Computed values

1. dhcp La (P63/mmc): DFT-PBEsol unit cell volume 137.5 Å³, number of atoms in the cell 4
2. inverse Heusler Ti2FeGa: PET-OMat-S (machine-learned potential) cell volume 228.0 Å³, number of atoms in the cell 16